Computed values

Q: What does r2SCAN+rVV10 give for the (110) surface of ordered Hf0.5Zr0.5Tc (space group No. 225)?
A: The E_surf is 2.73 J/m2.

Q: What does r2SCAN+rVV10 give for MgRu3Os3Al2Si7 (space group P-1)?
A: The B0 is 208 GPa.

Q: What does r2SCAN meta-GGA give for Ga4 Pt3 (space group No. 12)?
A: The ε′(633 nm) is -0.65 and the imaginary permittivity ε″ at 633 nm is 19.

Q: What does r2SCAN meta-GGA give for rhodium monoarsenide (space group No. 62)?
A: The intrinsic resistivity at 300 K is 54.0 μΩ cm.